Calculated properties

1. KLiAg$_2$Cl$_4$ [No. 23]: r2SCAN+rVV10 ΔE$_{hull}$ 24 meV atom⁻¹, crystal binding energy relative to isolated atoms 3.18 eV atom⁻¹, crystallographic density D$_x$ 3.63 g cm⁻³
2. Sr$_2$GeSe$_2$S$_2$ [No. 11]: r2SCAN+rVV10 ΔE$_{hull}$ 0.0 meV atom⁻¹, crystal binding energy relative to isolated atoms 4.38 eV atom⁻¹, crystallographic density D$_x$ 4.26 g cm⁻³
3. Rb$_2$Cu$_2$ThTe$_4$ [No. 12]: r2SCAN+rVV10 ΔE$_{hull}$ 2 meV atom⁻¹, crystal binding energy relative to isolated atoms 3.93 eV atom⁻¹, crystallographic density D$_x$ 6.01 g cm⁻³, formation energy per atom including spin-orbit coupling -1.005 eV atom⁻¹
4. K$_2$PdTeS [No. 44]: r2SCAN+rVV10 ΔE$_{hull}$ 36 meV atom⁻¹, crystal binding energy relative to isolated atoms 3.35 eV atom⁻¹, crystallographic density D$_x$ 4.10 g cm⁻³, formation energy per atom including spin-orbit coupling -0.967 eV atom⁻¹
5. C$_{16}$H$_{15}$F$_6$N$_2$P [No. 2]: r2SCAN+rVV10 ΔE$_{hull}$ 164 meV atom⁻¹, crystal binding energy relative to isolated atoms 4.96 eV atom⁻¹, crystallographic density D$_x$ 1.65 g cm⁻³
6. CdPtCl$_6$ [No. 163]: r2SCAN+rVV10 ΔE$_{hull}$ 0.0 meV atom⁻¹, crystal binding energy relative to isolated atoms 2.90 eV atom⁻¹, crystallographic density D$_x$ 4.36 g cm⁻³, formation energy per atom including spin-orbit coupling -0.995 eV atom⁻¹
7. LiLa$_4$AlO$_8$ [No. 65]: r²SCAN ΔE$_{hull}$ 9 meV atom⁻¹, crystal binding energy relative to isolated atoms 6.59 eV atom⁻¹, crystallographic density D$_x$ 6.57 g cm⁻³
8. Na$_6$Cd$_7$S$_{10}$ [No. 8]: r²SCAN ΔE$_{hull}$ 14 meV atom⁻¹, crystal binding energy relative to isolated atoms 2.89 eV atom⁻¹, crystallographic density D$_x$ 3.80 g cm⁻³
9. CoCrSbO$_6$ [No. 102]: r2SCAN+U ΔE$_{hull}$ 54 meV atom⁻¹, crystallographic density D$_x$ 6.08 g cm⁻³, formation energy per atom including spin-orbit coupling -1.636 eV atom⁻¹
10. ZnMnAs$_2$O$_7$ [No. 14]: r2SCAN+U ΔE$_{hull}$ 11 meV atom⁻¹, crystallographic density D$_x$ 4.71 g cm⁻³
11. CuP3O9 [P212121]: r²SCAN ΔE$_{hull}$ 31 meV atom⁻¹, crystal binding energy relative to isolated atoms 4.96 eV atom⁻¹, crystallographic density D$_x$ 3.27 g cm⁻³
12. Ag$_2$Mn$_3$(P$_2$O$_7$)$_2$ [No. 2]: r2SCAN+U ΔE$_{hull}$ 0.0 meV atom⁻¹, crystallographic density D$_x$ 4.42 g cm⁻³
13. As$_2$Te$_3$O$_{11}$ [No. 2]: r2SCAN+rVV10 ΔE$_{hull}$ 0.0 meV atom⁻¹, crystal binding energy relative to isolated atoms 4.01 eV atom⁻¹, crystallographic density D$_x$ 5.07 g cm⁻³, formation energy per atom including spin-orbit coupling -1.189 eV atom⁻¹
14. LiPaBr6 [C2]: r2SCAN+rVV10 ΔE$_{hull}$ 0.0 meV atom⁻¹, crystal binding energy relative to isolated atoms 3.80 eV atom⁻¹, crystallographic density D$_x$ 4.74 g cm⁻³, formation energy per atom including spin-orbit coupling -1.634 eV atom⁻¹
15. Fr$_2$NaLaCl$_6$ [No. 225]: r2SCAN+rVV10 ΔE$_{hull}$ 0.0 meV atom⁻¹, crystallographic density D$_x$ 4.16 g cm⁻³, formation energy per atom including spin-orbit coupling -2.513 eV atom⁻¹
16. Cu$_3$O$_2$(SeO$_4$) [No. 63]: r2SCAN+U ΔE$_{hull}$ 62 meV atom⁻¹, crystallographic density D$_x$ 4.75 g cm⁻³
17. Tm$_3$SbO$_7$ [No. 63]: r²SCAN (remark: 4f levels left out) ΔE$_{hull}$ 0.0 meV atom⁻¹, crystallographic density D$_x$ 8.85 g cm⁻³, formation energy per atom including spin-orbit coupling -3.307 eV atom⁻¹
18. Cd$_2$MnSe$_3$ [No. 9]: r2SCAN+rVV10 ΔE$_{hull}$ 12 meV atom⁻¹, crystal binding energy relative to isolated atoms 3.15 eV atom⁻¹, crystallographic density D$_x$ 5.28 g cm⁻³
19. C$_{14}$H$_{20}$CoN$_{18}$S$_2$ [No. 2]: r2SCAN+rVV10 ΔE$_{hull}$ 285 meV atom⁻¹, crystal binding energy relative to isolated atoms 4.53 eV atom⁻¹, crystallographic density D$_x$ 1.65 g cm⁻³
20. Be$_2$(BO$_3$)Cl [No. 167]: r²SCAN ΔE$_{hull}$ 0.0 meV atom⁻¹, crystal binding energy relative to isolated atoms 5.98 eV atom⁻¹, crystallographic density D$_x$ 2.11 g cm⁻³
21. GdCu$_3$(OH)$_6$Cl$_3$ [No. 164]: r2SCAN+U ΔE$_{hull}$ 0.0 meV atom⁻¹, crystallographic density D$_x$ 4.10 g cm⁻³
22. BaYAgTeSe2 [Cmcm]: r2SCAN+rVV10 ΔE$_{hull}$ 68 meV atom⁻¹, crystal binding energy relative to isolated atoms 4.61 eV atom⁻¹, crystallographic density D$_x$ 5.88 g cm⁻³, formation energy per atom including spin-orbit coupling -1.666 eV atom⁻¹
23. Cs$_2$TiSe$_2$S [No. 2]: r2SCAN+rVV10 ΔE$_{hull}$ 31 meV atom⁻¹, crystal binding energy relative to isolated atoms 4.04 eV atom⁻¹, crystallographic density D$_x$ 3.76 g cm⁻³
24. FrF4 [P21/c]: r²SCAN ΔE$_{hull}$ 9 meV atom⁻¹, crystallographic density D$_x$ 4.61 g cm⁻³, formation energy per atom including spin-orbit coupling -1.221 eV atom⁻¹